Calculated properties

compound & space group & functional & unit cell volume [Å³] & number of formula units Z & volume per atom [Å³] \\
\hline
orthorhombic W3Nb3Pt2 & Pmm2 & TM & 130.3 & 1 & 16.29 \\